Computed values

Within r2SCAN+rVV10, a-SbTeSe (atomic ratio Sb:Te:Se = 24:44:32) (remark: a learned potential made the glass) is found to have a material density of 5.516 g/cm³, a modulus of elasticity of 19.8 GPa, an average coordination number of 2.44, a mean bond length of 2.742 Å and an E_form of -0.0304 eV per atom.
RbTaF6 [Fm-3m, no. 225] (+2% uniaxial strain along [001]) was studied in r2SCAN, where its D_calc equals 2.953 g/cm³, its average nearest-neighbour interatomic distance equals 2.020 Å, its shortest Ta nearest-neighbour distance equals 1.907 Å, its d_max from Ta to its first coordination shell equals 1.908 Å and its average transverse strain equals -0.106 %.
IrPd6Au2Zn9 [Cmmm, no. 65] was studied in r2SCAN, where its D_calc equals 11.74 g/cm³, its signed distance to the hull of all other phases (positive above) equals 12 meV atom⁻¹, its E_coh per atom equals 3.35 eV per atom and its density of states at the Fermi level equals 0.31 per eV per atom.
Within optB86b-vdW, Cs2La2AsS2 [R-3m] is found to have a D_calc of 4.30 g/cm³, a signed distance to the hull of all other phases (positive above) of 33 meV atom⁻¹ and a density of states at the Fermi level of 0.35 per eV per atom.